First-principles data

PbHg6Se7 (R3m) | DFT (PBE) | volume of the conventional unit cell (hexagonal axes) 1349 Å³ | number of atoms in the cell 42 | volume per atom 32.11 Å³